{"formula": "tetragonal Ho2Cu4GaSi3", "sg": "P4mm", "xc": "r2SCAN meta-GGA", "remark": "4f moments left out", "net magnetic moment [μB/atom]": 0.00}